{"compound": "CdPb₂S₄Sn", "space_group": "P2/m", "method": "r²SCAN", "density [g/cm³]": 6.576, "mean distance to the nearest neighbour [Å]": 2.853, "lattice constant a [Å]": 7.091, "lattice constant b [Å]": 4.097, "lattice constant c [Å]": 7.134, "β of the conventional cell [°]": 109.5}
{"compound": "AgZn₂Zr₃", "space_group": "P4/mmm", "method": "r²SCAN", "states at the Fermi level [per eV per atom]": 0.54}
{"compound": "IrNbTiW", "space_group": "F4̄3m", "method": "r²SCAN", "absorption of a small sphere in water (400 to 700 nm) [μm²/μm³]": 8.0, "absorption of a small sphere in water (700 to 1350 nm) [μm²/μm³]": 2.1}
{"compound": "C₃CaZr₅", "space_group": "P1", "method": "r²SCAN", "remark": "the magnetic order is undecided", "largest atomic moment [μB]": 0.12, "magnetisation [T]": 0.01, "size of the spin polarisation at Fermi level [%]": 0.00}
{"compound": "ZrCoBi", "space_group": "F-43m", "system": "start: r²SCAN", "method": "G0W0's levels and their symmetry (from r2SCAN, with HSE06's spin-orbit coupling)", "margin of the class by G0W0 [eV]": 1.47, "inversion energy by G0W0 (negative if inverted) [eV]": 1.47}
{"compound": "Al₂CoY", "space_group": "Cmcm", "method": "r²SCAN", "electrons per atom (filled shells, Y 4d)": 2.1, "band centre from the Fermi level (filled shells, Y 4d) [eV]": -2.16, "electrons per atom (filled shells, Co 3d)": 8.1, "band centre from the Fermi level (filled shells, Co 3d) [eV]": -1.41, "electrons per atom (filled shells, Al 3p)": 2.3, "band centre from the Fermi level (filled shells, Al 3p) [eV]": -2.79}
{"compound": "Cu₃La₃Pd", "space_group": "C2", "system": "Ba_La (12-fold site), 1 in 15", "method": "HSE06", "substitution energy [eV]": 0.8}
{"compound": "Bi₄GeTe₇", "space_group": "P3̄m1", "method": "strained cells' stresses (r2SCAN+rVV10)", "longitudinal modulus, as AMSET was given it [GPa]": 59}
{"compound": "PtSc₃Si₃ (101) surface", "space_group": "Pnma", "system": "terminated by Pt over Si and Sc", "method": "r²SCAN", "surface energy [J/m2]": 1.5}
{"compound": "Mn2SnS4", "space_group": "Cmmm", "method": "HSE06", "calculated band gap [eV]": 1.4}
{"compound": "FrAcSe2", "space_group": "R-3m", "method": "HSE06", "calculated band gap [eV]": 3.2}
{"compound": "Sc3Fe4P4", "space_group": "Immm", "method": "r²SCAN", "log moment slope with log volume": 1.97, "hydrostatic bulk modulus [GPa]": 95.6}
{"compound": "NiAu2GeO4", "space_group": "P2/m", "method": "r2SCAN+U", "electron mass (at 4° from the normal to the ab plane) [m_e]": 0.35, "electron mass (along b) [m_e]": 0.58, "electron mass (at 4° from a) [m_e]": 0.81}
{"compound": "4H-CSi", "space_group": "P6₃mc", "system": "B_C-S_C complex", "method": "r²SCAN", "binding energy (positive if they attract) (B_C(-1) + S_C(+2) → B_C–S_C(+1)) [eV]": 1.00, "binding energy (positive if they attract) (B_C(-1) + S_C(+1) → B_C–S_C(0)) [eV]": 0.63, "binding energy (positive if they attract) (B_C(-1) + S_C(0) → B_C–S_C(-1)) [eV]": 0.34}
{"compound": "Pd₄Sn₂Sr₃", "space_group": "C2/m", "method": "r²SCAN", "permittivity at 633 nm (ε1)": -5.2, "permittivity at 633 nm (ε2)": 9.3}
{"compound": "Ag₂Cl₆MoTl", "space_group": "R3̄", "method": "HSE06", "sizes of the largest moments within atomic spheres (Mo) [μB]": 2.13}